First-principles data

LuNbO4 (lutetium niobate) in No. 4 by SevenNet-l3i5 (machine-learned potential) -> cell volume V 143.9 Å³, number of formula units Z 2
BSF in No. 38 by r2SCAN+rVV10 -> cell volume V (Z = 2) 101.6 Å³, volume per atom 16.94 Å³
ordered Sn0.5Ge0.5C7 in No. 115 by LDA -> cell volume V (16 atoms) 116.7 Å³
Rb7Na3Er4(IO3)F21 in No. 146 by r2SCAN+rVV10 -> cell volume V (hexagonal axes, 117 atoms) 1997 Å³
Ca2AuP in No. 160 by WC -> cell volume V (hexagonal axes) 307.7 Å³, number of atoms in the cell 12
MgZn2O3 in Immm by PET-OMAD-S (machine-learned potential) -> cell volume V 115.2 Å³, number of atoms in the cell 12
LiCrH4 in No. 141 by r²SCAN -> cell volume V (Z = 4) 164.2 Å³
thortveitite-type scandium pyrogermanate in No. 12 by MACE-MPA-0 (machine-learned potential) -> cell volume V (Z = 2) 282.8 Å³
TiSi in Cmmm by GGA-PBEsol -> cell volume V 56.49 Å³, number of atoms in the cell 4, volume per atom 14.12 Å³
LiB4 in No. 121 by r²SCAN -> cell volume V 148.6 Å³, number of atoms in the cell 20
Nb3Fe8Zn in R3m by r²SCAN -> cell volume V (hexagonal axes) 478.4 Å³, number of atoms in the cell 36
CuTlO2 in No. 166 by GGA-PBEsol -> cell volume V (hexagonal axes, Z = 3) 183.2 Å³, volume per atom 15.26 Å³
SbSiTe4 in P63/mmc by r2SCAN+rVV10 -> cell volume V (12 atoms) 356.6 Å³
Cd3SnS4 in No. 121 by r2SCAN+SOC -> cell volume V 437.1 Å³, number of formula units Z 2
Cu2PbSnS5 in No. 156 by rev-vdW-DF2 -> cell volume V 174.8 Å³, number of formula units Z 1
CoNiAl12 in P-1 by MEAM (force field) -> cell volume V 214.5 Å³, number of formula units Z 1, volume per atom 15.32 Å³
Mg3Bi2 (magnesium bismuthide) in No. 12 by LDA -> cell volume V (Z = 2) 265.7 Å³
SrMo4W2S8 in No. 2 by MACE-MPA-0 (machine-learned potential) -> cell volume V (15 atoms) 288.5 Å³
ScZrNi2 in Amm2 by GGA-PBEsol -> cell volume V 127.9 Å³, number of atoms in the cell 8, volume per atom 15.99 Å³
Mg2Ge2PAs3 in No. 1 by r²SCAN -> cell volume V 191.5 Å³, number of formula units Z 1, volume per atom 23.94 Å³
Ti3V2 in R-3m by GGA-PBEsol -> cell volume V (hexagonal axes, 15 atoms) 225.7 Å³
Ba2SbVO6 in No. 6 by revPBE -> cell volume V 190.7 Å³, number of atoms in the cell 10, volume per atom 19.07 Å³
Ag3O2 in No. 166 by SCAN+rVV10 -> cell volume V (hexagonal axes, Z = 3) 238.3 Å³
V3Cr13 in No. 38 by r²SCAN -> cell volume V 414.1 Å³, number of formula units Z 2, volume per atom 12.94 Å³